compound	space group	method	absolute value of eQV_zz/h at the copper nucleus [MHz]	highest NQR transition frequency for Cu [MHz]
LaCuSi3	Cmmm	DFT (r2SCAN)	4.65	2.44